- hexagonal Tb18CuAl5 in P-62m: r2SCAN meta-GGA unit cell volume 637.4 Å³, number of formula units Z 1
- tetragonal RuPt2Ni in P4/mmm: DFT (PBEsol) unit cell volume (Z = 1) 53.98 Å³